When NiCu$_{3}$ (P$\bar{6}$m2) is calculated with PBEsol, the standard entropy at 298.15 K is 121.08 J/(mol K). We ran PET-MAD, harmonic (on a structure that the potential relaxed and DFT didn't) on In$_{2}$Nb$_{3}$Hf$_{2}$Lu (P4/mmm) and found that its upper-to-lower edge frequency ratio of the lowest phonon band gap (machine-learning potential, 1 if no gap) is 1, its MLIP zero-point energy E$_{ZPE}$ is 21.6 meV per atom, its vibrational entropy at 298 K from a machine-learning potential is 336.0 J/(mol K) and its harmonic vibrational heat capacity at T = 298 K using a machine-learning force field (MLFF) is 193.6 J/(mol K). When Ru$_{2}$CaGe$_{2}$ (I4/mmm) is calculated with PBEsol, the lowest optical phonon frequency at Γ (imaginary shown as negative) is 115.8 1/cm, the average linear thermal expansion coefficient at 300 K is 8.638 ppm/K, the Grüneisen parameter at 300 K is 1.372, the molar heat capacity at constant pressure and 300 K is 119.05 J/(mol K) and the standard entropy at 298.15 K is 157.35 J/(mol K). When Pb$_{2}$RaF$_{6}$ (Immm) (temperature: 300) is calculated with PET-MAD, anharmonic (SCPH), at 300 K, on a structure that the potential relaxed and DFT didn't, the mean atomic volume at 300 K by SCPH with a machine-learned force field (MLFF) is 19.30 Å³ per atom and the MLP-based SCPH phonon entropy S$_{ph}$ at 300 K is 338.4 J/(mol K).